HSE06 run on monoclinic Ba2Cu2ThTe5 in C2/m, monoclinic finished: calculated min. direct gap = 0.89 eV